Ti₂PtNiGe₂ (space group Pm), neutral Ge vacancy (site 4 of 8), 48 atoms per supercell
functional: DFT (r2SCAN)
average outward displacement of the defect's nearest neighbors: 0.010 Å
largest host-atom relaxation distance: 0.058 Å

PtTl2 (space group I4/mcm)
functional: DFT (r2SCAN)
bulk modulus K: 75 GPa

CsPb₂PdBr₈ (space group P1̄)
functional: r2SCAN+rVV10
electron effective mass along an axis tilted 14 degrees from [111̄]: 3.6 m_e
electron effective mass along an axis tilted 14 degrees from [11̄1]: 4.7 m_e
electron effective mass along an axis tilted 6 degrees from [011]: 9.2 m_e

Ti₈TaTlSi₂C₆ (space group P3̄m1)
functional: DFT (r2SCAN)
ρ: 6.56 g/cc
formation energy ΔEcp relative to the most competing phases: 24 meV atom⁻¹
cohesive energy Ec: 6.56 eV atom⁻¹
density of states at the Fermi energy: 0.31 per eV per atom